First-principles data

Within r²SCAN+rVV10, Bi2La5Ru (Pnma, orthorhombic) is found to have a principal component of the electric field gradient at the ruthenium site of -8.64 ×10²¹ V/m², a Ru quadrupolar asymmetry parameter ηQ of 0.20, a magnitude of CQ(Ru) of 96.1 MHz, a highest NQR transition frequency for Ru of 28.6 MHz, a principal component of the electric field gradient at the bismuth site of -12.5 ×10²¹ V/m² and a Bi quadrupolar asymmetry parameter ηQ of 0.45.
Within r²SCAN+U, NiFeV4O12 (C2) is found to have a Curie point Tc of 4.7 K, a magnetic transition temperature from mean-field theory (MFT) of 8.7 K, a Weiss temperature of 4.9 K, a magnon bandwidth of 4.4 meV, a spin-wave stiffness of 3.4 meV Å² and an exchange stiffness coefficient of 0.03 pJ/m.
Within HSE12s, the (110) surface of Sc5Co4Sn (P4/mmm) (8.7 Å film) is found to have a density of states within about 0.2 eV of the Fermi energy of 0.444 states/eV per atom and a spin polarisation in the vicinity of the Fermi level of -16.34 %.
AuLa2Zn2 (C2/m, monoclinic) was studied in r2SCAN, where its La 5d partial density of states at the Fermi level per eV per La atom equals 1.03, its La 4f partial density of states at the Fermi level per eV per La atom equals 0.13, its Au 5d partial density of states at the Fermi level per eV per Au atom equals 0.063 and its Zn 3d partial density of states at the Fermi level per eV per Zn atom equals 0.009.
Within HSE06, BiMg2N (Pnma, orthorhombic) is found to have an average volume per atom of 20.2 Å3/atom.
Br4Cl2InRbSn (C2, monoclinic) (-2.4% biaxial (001) strain at constant perpendicular cell length) was studied in r2SCAN, where its energy difference ΔE with respect to the unstrained lattice equals 5.694 meV atom⁻¹ and its avg. in-plane stress (+ = tension) equals -1.064 GPa.
N-type carriers in cubic argentous oxide was studied in r²SCAN + SOC (remark: The undoped crystal's own electrons and holes change the coefficient by 10 μV/K or more up to 10¹⁹ per cm³ at 300 K, up to 10¹⁹ at 600 K and up to 10²⁰ at 900 K, and the second set's often at heavier doping and lower temperature too. Those values hang on the gap, and on giving electrons and holes the same relaxation time. r2SCAN usually makes a gap too narrow. HSE06 gives these bands a gap of 0.99 eV), where its maximum power factor per unit relaxation time (PF/τ) at room temperature equals 3.0 ×10¹⁰ W/(m K² s), its maximum power factor per unit relaxation time (PF/τ) at 600 K equals 8.1 ×10¹⁰ W/(m K² s) and its maximum power factor per unit relaxation time (PF/τ) at 900 K equals 14 ×10¹⁰ W/(m K² s).
H2HfO (Pmmn, orthorhombic) was studied in r2SCAN, where its average volume per atom equals 7.9 Å3/atom.